{"compound": "orthorhombic BaB₂Se₆(001)/tetragonal Si₃Ge(112) [diamond structure (110)] interface", "method": "r²SCAN+rVV10", "work of separation W_sep [J/m²]": 0.884, "d_min (film–substrate) [angstrom]": 2.29, "interface dipole Δ [eV]": 0.156}
{"compound": "Ca2LaAu3", "space_group": "P4/mmm", "method": "r²SCAN", "imaginary part of the dielectric constant due to interband transitions at 0.5 eV": 67, "imaginary part of the dielectric constant due to interband transitions at 0.75 eV": 45, "imaginary part of the dielectric constant due to interband transitions at 1 eV": 23, "imaginary part of the dielectric constant due to interband transitions at 1.25 eV": 15, "imaginary part of the dielectric constant due to interband transitions at 1.5 eV": 11, "imaginary part of the dielectric constant due to interband transitions at 2 eV": 6.0}
{"compound": "Hf₂TiSiC₄", "space_group": "P3m1", "method": "PET-MAD-S 1.6 (machine-learned potential)", "formation energy [eV per atom]": -0.29}
{"compound": "CaGdSeS", "space_group": "P4mm", "method": "SevenNet-0 (machine-learned potential)", "remark": "not the ground state", "C44 [GPa]": 18.18, "Poisson's ratio νH in the Hill approximation": 0.299, "longitudinal sound velocity vl (polycrystalline) [km s⁻¹]": 4.317, "polycrystalline transverse sound velocity [km s⁻¹]": 2.310, "Debye temperature from elastic constants [K]": 266.3}